Calculated properties

Task: estimate the PBEsol result for ordered ZnSn0.5Ge0.5N2 [Pmn2_1, #31] ((010) biaxial strain, ε_∥ = +2.25%, ε_⊥ = 0).
Answer: directionally averaged hole effective mass (harmonic mean) 0.213 m₀, energy relative to the unstrained structure 14.22 meV atom⁻¹ and average in-plane stress (tensile positive) 8.042 GPa

Task: estimate the HISS result for ScInAl2N4 [C2/m] (remark: doubtful).
Answer: directionally averaged hole effective mass (harmonic mean) 0.691 m₀

Task: estimate the PBEsol result for Ag3 O8 P2 Sc1 [C2/m, #12] (remark: doubtful).
Answer: directionally averaged hole effective mass (harmonic mean) 3.069 m₀

Q: What does rVV10 give for Ba2 Cl3 S3 Sr1 Tl3 [Cm, #8]?
A: The directionally averaged hole effective mass (harmonic mean) is 0.970 m₀, the Hill-averaged shear modulus G_H is 10.39 GPa, the modulus of elasticity (Hill average) is 27.34 GPa, the maximum zone-centre vibrational frequency of the computational cell is 210.7 cm^-1, the mixing energy relative to SrTlSCl and BaTlSCl in the R3m structure is 0.056 meV atom⁻¹ and the Poisson's ratio from the Hill-averaged bulk and shear moduli is 0.316.